DFT results

Nb6WBi (Pm-3, cubic), (2 1 1)-oriented surface by r2SCAN meta-GGA -> electron work function 3.9 eV
La5ZnPb3 (P63/mcm, hexagonal), (11-22)-oriented surface by r2SCAN meta-GGA -> electron work function 3.2 eV